[r²SCAN] Al3Cu2Mg9Si7 [#174]: imaginary part of the interband dielectric function at 3 eV = 33, imaginary part of the interband dielectric function at 5 eV = 6.3
[r²SCAN] YCaLiS3 [#12]: CBM effective mass = 0.44 m0
[r²SCAN] Hf4Ti2In3 [C2/m]: unscreened plasma frequency = 1.99 eV, square root of the mean-square Fermi velocity = 1.98 ×10⁵ m/s, λ × ρ0 = 27.1 ×10⁻¹⁶ Ω m², lowest Drude plasma frequency = 1.83 eV, largest principal plasma frequency = 2.16 eV, product of resistivity and electron mean free path along the most favourable axis = 25.5 ×10⁻¹⁶ Ω m²
[r2SCAN+rVV10] Bi2PN [#3]: net spin moment = 0.0 μB per atom
[SCAN] Zr6Ge2Al [#189]: density of states within about 0.2 eV of the Fermi energy = 1.039 states/eV per atom
[the RPA on formation and cohesion (on r2SCAN's orbitals)] BaSiN2 [Cmce]: cohesive energy in the random-phase approximation = 5.24 eV per atom, formation energy in the random phase approximation = -1.294 eV per atom
[r2SCAN+rVV10] hafnium tritelluride (HfTe3) [#63]: imaginary part of the interband dielectric function at 0.5 eV = 12, imaginary part of the interband dielectric function at 0.75 eV = 16, imaginary part of the interband dielectric function at 1 eV = 15, imaginary part of the interband dielectric function at 1.25 eV = 12, imaginary part of the interband dielectric function at 1.5 eV = 14, imaginary part of the interband dielectric function at 2 eV = 7.2
[r2SCAN0] argyrodite Li6PO5Cl: theoretical bandgap = 8.5 eV